With PBEsol, we obtain for rock-salt titanium nitride a conventional cell volume of 74.42 Å³ and a number of formula units Z of 4.

Calculations on YMn₂CP (Cmcm, #63) with r2SCAN yield a conventional cell volume of 280.0 Å³ and a number of formula units Z of 4.